First-principles data

DFT-PBEsol gives rhombohedral In2Ga3As5 in R3m a volume of the unit cell (hexagonal axes) of 745.6 Å³ and a number of formula units Z of 3. DFT-HSE06 predicts that Ag2La4HgSn in Pmmm has a volume of the unit cell of 234.7 Å³ and a number of atoms in the cell of 8. DFT-r2SCAN predicts that CaPdGa in Pnma has a volume of the unit cell (Z = 4) of 241.0 Å³. DFT-HSE06 predicts that tetragonal YTiGe in P4/nmm has a volume of the unit cell (Z = 2) of 125.5 Å³. OFR2 predicts that orthorhombic Sc4SbS2 in Cmcm has a volume of the unit cell of 560.9 Å³ and a number of formula units Z of 4. PBE+D3(BJ) predicts that monoclinic TiSn2S6 in C2/m has a volume of the unit cell (Z = 2) of 382.8 Å³. optB88-vdW predicts that tetragonal FeMn4 in I4/m (remark: not the ground state; doubtful) has a volume of the unit cell of 105.6 Å³ and a number of atoms in the cell of 10. r²SCAN+rVV10 predicts that rhombohedral ScNbNi2Sn2 in R3m has a volume of the unit cell (hexagonal axes, 18 atoms) of 325.1 Å³. WC gives orthorhombic CaMgN12 in F222 a volume of the unit cell (56 atoms) of 686.8 Å³. DFT-PBE predicts that PtNiSi2 in Pmn21 has a volume of the unit cell (8 atoms) of 111.0 Å³. DFT-PBEsol predicts that ZnSi2O5 in C2/c has a volume of the unit cell of 320.7 Å³ and a number of atoms in the cell of 32. DFT-r2SCAN predicts that rhombohedral Bi15Sc16MoS48 in R3 has a volume of the unit cell (hexagonal axes) of 5698 Å³ and a number of formula units Z of 3.